Computed values

With r2SCAN, we obtain for NaPb2IrO6 (R3) an intraband plasma frequency of 1.09 eV, a Fermi velocity v$_{F}$ (rms) of 1.66 ×10⁵ m/s, a resistivity–mean free path product (ρλ) of 80.9 ×10⁻¹⁶ Ω m², a minimum plasma frequency of 0.53 eV, a maximum plasma frequency of 1.28 eV and a resistivity scaling figure of merit ρλ for the best axis of 58.5 ×10⁻¹⁶ Ω m².
With r2SCAN+U, we obtain for cubic Fe$_{3}$NiO$_{12}$Sr$_{4}$ (#229) an intraband plasma frequency of 3.28 eV, a Fermi velocity v$_{F}$ (rms) of 4.42 ×10⁵ m/s, a resistivity–mean free path product (ρλ) of 26.1 ×10⁻¹⁶ Ω m² and a spin polarization P of the electric current of 92 %.
Calculations on orthorhombic CuSc$_{3}$ (#62) with r2SCAN yield an intraband plasma frequency of 1.19 eV, a Fermi velocity v$_{F}$ (rms) of 1.80 ×10⁵ m/s, a resistivity–mean free path product (ρλ) of 68.4 ×10⁻¹⁶ Ω m², a minimum plasma frequency of 1.02 eV, a maximum plasma frequency of 1.44 eV and a resistivity scaling figure of merit ρλ for the best axis of 47.2 ×10⁻¹⁶ Ω m².
With r2SCAN, we obtain for monoclinic AuPd$_{4}$Sb (#12) an intraband plasma frequency of 4.95 eV, a Fermi velocity v$_{F}$ (rms) of 5.86 ×10⁵ m/s, a resistivity–mean free path product (ρλ) of 12.8 ×10⁻¹⁶ Ω m², a minimum plasma frequency of 4.46 eV, a maximum plasma frequency of 5.28 eV and a resistivity scaling figure of merit ρλ for the best axis of 11.1 ×10⁻¹⁶ Ω m².
Calculations on rhombohedral InNi$_{8}$Y$_{3}$ (#160) with r2SCAN yield an intraband plasma frequency of 2.48 eV, a Fermi velocity v$_{F}$ (rms) of 2.21 ×10⁵ m/s, a resistivity–mean free path product (ρλ) of 18.7 ×10⁻¹⁶ Ω m², a minimum plasma frequency of 2.19 eV, a maximum plasma frequency of 2.61 eV and a resistivity scaling figure of merit ρλ for the best axis of 17.2 ×10⁻¹⁶ Ω m².
With r2SCAN, we obtain for Y3Si4 (Cmcm) an intraband plasma frequency of 3.15 eV, a Fermi velocity v$_{F}$ (rms) of 5.24 ×10⁵ m/s, a resistivity–mean free path product (ρλ) of 27.0 ×10⁻¹⁶ Ω m², a minimum plasma frequency of 2.71 eV, a maximum plasma frequency of 3.53 eV and a resistivity scaling figure of merit ρλ for the best axis of 23.2 ×10⁻¹⁶ Ω m².
Calculations on monoclinic Ca$_{3}$Ge$_{2}$N$_{2}$ (#11) with r2SCAN yield an intraband plasma frequency of 2.60 eV, a Fermi velocity v$_{F}$ (rms) of 6.25 ×10⁵ m/s, a resistivity–mean free path product (ρλ) of 45.4 ×10⁻¹⁶ Ω m², a minimum plasma frequency of 0.50 eV, a maximum plasma frequency of 4.39 eV and a resistivity scaling figure of merit ρλ for the best axis of 16.0 ×10⁻¹⁶ Ω m².
Calculations on Ti4GeSiN2 (P-6m2) with r2SCAN yield an intraband plasma frequency of 5.03 eV, a Fermi velocity v$_{F}$ (rms) of 5.47 ×10⁵ m/s, a resistivity–mean free path product (ρλ) of 11.5 ×10⁻¹⁶ Ω m², a minimum plasma frequency of 3.05 eV, a maximum plasma frequency of 5.77 eV and a resistivity scaling figure of merit ρλ for the best axis of 8.96 ×10⁻¹⁶ Ω m².
With r2SCAN, we obtain for YPdGe2 (Cmcm) an intraband plasma frequency of 4.70 eV, a Fermi velocity v$_{F}$ (rms) of 7.52 ×10⁵ m/s, a resistivity–mean free path product (ρλ) of 17.5 ×10⁻¹⁶ Ω m², a minimum plasma frequency of 2.90 eV, a maximum plasma frequency of 5.42 eV and a resistivity scaling figure of merit ρλ for the best axis of 13.3 ×10⁻¹⁶ Ω m².
Calculations on monoclinic AlCoLa (#14) with r2SCAN yield an intraband plasma frequency of 2.17 eV, a Fermi velocity v$_{F}$ (rms) of 2.50 ×10⁵ m/s, a resistivity–mean free path product (ρλ) of 28.4 ×10⁻¹⁶ Ω m², a minimum plasma frequency of 1.91 eV, a maximum plasma frequency of 2.40 eV and a resistivity scaling figure of merit ρλ for the best axis of 23.1 ×10⁻¹⁶ Ω m².
With r2SCAN, we obtain for monoclinic ordered Ba$_{0.75}$Ca$_{0.25}$Ga (#12) an intraband plasma frequency of 1.59 eV, a Fermi velocity v$_{F}$ (rms) of 2.08 ×10⁵ m/s, a resistivity–mean free path product (ρλ) of 45.4 ×10⁻¹⁶ Ω m², a minimum plasma frequency of 1.29 eV, a maximum plasma frequency of 1.83 eV and a resistivity scaling figure of merit ρλ for the best axis of 36.7 ×10⁻¹⁶ Ω m².
With r2SCAN, we obtain for orthorhombic CaMgZn (#57) an intraband plasma frequency of 3.68 eV, a Fermi velocity v$_{F}$ (rms) of 5.21 ×10⁵ m/s, a resistivity–mean free path product (ρλ) of 20.3 ×10⁻¹⁶ Ω m², a minimum plasma frequency of 3.36 eV, a maximum plasma frequency of 4.19 eV and a resistivity scaling figure of merit ρλ for the best axis of 16.7 ×10⁻¹⁶ Ω m².